Calculated properties

Within r2SCAN+rVV10, RbCa2InBr6 [P2_1/m] is found to have a unit cell volume of 641.0 Å³, a number of formula units Z of 2 and a volume per atom of 32.05 Å³.